DFT results

## cubic Hg3Te2Cl2 (space group #199)
r2SCAN+rVV10 results
average QTAIM atomic volume of Hg: 25.1 Å3
average QTAIM atomic volume of Te: 34.7 Å3
average QTAIM atomic volume of Cl: 28.6 Å3

## rhombohedral KIO3 (space group #161)
r²SCAN results
average QTAIM atomic volume of K: 20.3 Å3
average QTAIM atomic volume of I: 15.9 Å3
average QTAIM atomic volume of O: 17.5 Å3

## cubic ScHfFe2 (space group #225)
r²SCAN results
average QTAIM atomic volume of Sc: 10.5 Å3
average QTAIM atomic volume of Hf: 15.7 Å3
average QTAIM atomic volume of Fe: 18.8 Å3

## orthorhombic KNaAs3 (space group #69)
r2SCAN+rVV10 results
average QTAIM atomic volume of K: 21.3 Å3
average QTAIM atomic volume of Na: 10.6 Å3
average QTAIM atomic volume of As: 34.3 Å3

## Mg2Zn5 (space group Ibam)
r²SCAN results
average QTAIM atomic volume of Mg: 6.6 Å3
average QTAIM atomic volume of Zn: 20.0 Å3

## PdPtCu (space group I4mm)
r²SCAN results
average QTAIM atomic volume of Pd: 14.8 Å3
average QTAIM atomic volume of Pt: 16.6 Å3
average QTAIM atomic volume of Cu: 10.5 Å3

## TiNbCrIr (space group F-43m)
r²SCAN results
average QTAIM atomic volume of Ti: 9.4 Å3
average QTAIM atomic volume of Nb: 13.5 Å3
average QTAIM atomic volume of Cr: 13.4 Å3
average QTAIM atomic volume of Ir: 23.1 Å3

## orthorhombic Ba2AlGe3 (space group #69)
r²SCAN results
average QTAIM atomic volume of Ba: 29.0 Å3
average QTAIM atomic volume of Al: 16.5 Å3
average QTAIM atomic volume of Ge: 31.5 Å3

## orthorhombic AgAl11O17 (space group #63)
r²SCAN results
average QTAIM atomic volume of Ag: 24.7 Å3
average QTAIM atomic volume of Al: 3.3 Å3
average QTAIM atomic volume of O: 14.1 Å3

## Hf3Re2Tl (space group P4/mmm)
r²SCAN results
average QTAIM atomic volume of Hf: 13.9 Å3
average QTAIM atomic volume of Re: 23.5 Å3
average QTAIM atomic volume of Tl: 25.9 Å3

## orthorhombic Sr2CaNpN4 (space group #42)
r²SCAN results
average QTAIM atomic volume of Sr: 16.8 Å3
average QTAIM atomic volume of Ca: 13.8 Å3
average QTAIM atomic volume of Np: 16.3 Å3
average QTAIM atomic volume of N: 16.9 Å3

## orthorhombic Gd2YCuAl3Si2 (space group #38)
r²SCAN results
average QTAIM atomic volume of Gd: 17.9 Å3
average QTAIM atomic volume of Y: 15.7 Å3
average QTAIM atomic volume of Cu: 21.5 Å3
average QTAIM atomic volume of Al: 14.9 Å3
average QTAIM atomic volume of Si: 28.4 Å3

## orthorhombic EuIBr (space group #62)
r2SCAN+rVV10 results
average QTAIM atomic volume of Eu: 21.3 Å3
average QTAIM atomic volume of I: 42.7 Å3
average QTAIM atomic volume of Br: 31.8 Å3

## tetragonal EuCu2Sb2 (space group #129)
r²SCAN results
average QTAIM atomic volume of Eu: 21.0 Å3
average QTAIM atomic volume of Cu: 16.0 Å3
average QTAIM atomic volume of Sb: 28.1 Å3

## cubic Ba2MgSbO6 (space group #225)
r²SCAN results
average QTAIM atomic volume of Ba: 21.5 Å3
average QTAIM atomic volume of Mg: 4.7 Å3
average QTAIM atomic volume of Sb: 8.6 Å3
average QTAIM atomic volume of O: 13.5 Å3

## Ag6Ga8Sn (space group R-3)
r²SCAN results
average QTAIM atomic volume of Ag: 19.1 Å3
average QTAIM atomic volume of Ga: 17.1 Å3
average QTAIM atomic volume of Sn: 23.8 Å3

## monoclinic Li2UTe3 (space group #12)
r2SCAN+rVV10 results
average QTAIM atomic volume of Li: 4.3 Å3
average QTAIM atomic volume of U: 22.5 Å3
average QTAIM atomic volume of Te: 45.9 Å3

## triclinic K4PdAs2S8 (space group #2)
r2SCAN+rVV10 results
average QTAIM atomic volume of K: 21.5 Å3
average QTAIM atomic volume of Pd: 19.4 Å3
average QTAIM atomic volume of As: 14.7 Å3
average QTAIM atomic volume of S: 32.4 Å3

## Bi2GaAlO6 (space group P21/c)
r²SCAN results
average QTAIM atomic volume of Bi: 15.9 Å3
average QTAIM atomic volume of Ga: 6.8 Å3
average QTAIM atomic volume of Al: 3.2 Å3
average QTAIM atomic volume of O: 11.8 Å3

## Ni5Cu2Ga (space group I4/mmm)
r²SCAN results
average QTAIM atomic volume of Ni: 11.1 Å3
average QTAIM atomic volume of Cu: 10.9 Å3
average QTAIM atomic volume of Ga: 10.8 Å3

## monoclinic VMo2S4 (space group #15)
r²SCAN results
average QTAIM atomic volume of V: 10.6 Å3
average QTAIM atomic volume of Mo: 12.8 Å3
average QTAIM atomic volume of S: 20.0 Å3

## tetragonal NbWMo2 (space group #123)
r²SCAN results
average QTAIM atomic volume of Nb: 14.1 Å3
average QTAIM atomic volume of W: 17.7 Å3
average QTAIM atomic volume of Mo: 16.5 Å3

## monoclinic Cs3NaU2S6 (space group #12)
r2SCAN+rVV10 results
average QTAIM atomic volume of Cs: 35.8 Å3
average QTAIM atomic volume of Na: 9.8 Å3
average QTAIM atomic volume of U: 20.0 Å3
average QTAIM atomic volume of S: 32.8 Å3

## EuYPd2 (space group Amm2)
r²SCAN results
average QTAIM atomic volume of Eu: 20.1 Å3
average QTAIM atomic volume of Y: 17.2 Å3
average QTAIM atomic volume of Pd: 28.3 Å3

## monoclinic Tl3Ac2BiS6 (space group #12)
r2SCAN+rVV10 results
average QTAIM atomic volume of Tl: 31.5 Å3
average QTAIM atomic volume of Bi: 22.6 Å3
average QTAIM atomic volume of Ac: 24.8 Å3
average QTAIM atomic volume of S: 31.0 Å3

## monoclinic Cs2Rb3Cl5 (space group #12)
r2SCAN+rVV10 results
average QTAIM atomic volume of Cs: 39.8 Å3
average QTAIM atomic volume of Rb: 28.6 Å3
average QTAIM atomic volume of Cl: 39.2 Å3

## Cu3TiTe3Se (space group R3m)
r2SCAN+rVV10 results
average QTAIM atomic volume of Cu: 15.8 Å3
average QTAIM atomic volume of Ti: 10.8 Å3
average QTAIM atomic volume of Te: 35.4 Å3
average QTAIM atomic volume of Se: 29.6 Å3

## cubic CaCu3O4 (space group #223)
r²SCAN results
average QTAIM atomic volume of Ca: 10.3 Å3
average QTAIM atomic volume of Cu: 10.3 Å3
average QTAIM atomic volume of O: 11.0 Å3

## Y3AsSe2 (space group Immm)
r²SCAN results
average QTAIM atomic volume of Y: 16.0 Å3
average QTAIM atomic volume of As: 33.3 Å3
average QTAIM atomic volume of Se: 32.0 Å3

## Fe2P-type Mn2P (space group P-62m)
r²SCAN results
average QTAIM atomic volume of Mn: 10.6 Å3
average QTAIM atomic volume of P: 16.2 Å3

## monoclinic C12H18CuN4O4 (space group #4)
r2SCAN+rVV10 results
average QTAIM atomic volume of N: 11.9 Å3
average QTAIM atomic volume of H: 5.1 Å3
average QTAIM atomic volume of Cu: 10.7 Å3
average QTAIM atomic volume of C: 8.5 Å3
average QTAIM atomic volume of O: 18.5 Å3

## BaSn2Sb2 (space group I4/mmm)
r2SCAN+rVV10 results
average QTAIM atomic volume of Ba: 29.7 Å3
average QTAIM atomic volume of Sn: 29.1 Å3
average QTAIM atomic volume of Sb: 38.0 Å3